Compound & Space group & Method & Remark & Result \\
\hline
Pt$_{3}$Lu electrode on a-ZrO$_{2}$ & - & r²SCAN & a learned potential made the glass & work function of the parted electrode 3.978 eV; unrelaxed work of separation 2.335 J/m² \\
orthorhombic NaTiVS$_{3}$ & No. 63 & r²SCAN & - & nearest neighbours (V–S) 2.26 Å; nearest neighbours (Ti–S) 2.50 Å; nearest neighbours (Na–S) 2.88 Å \\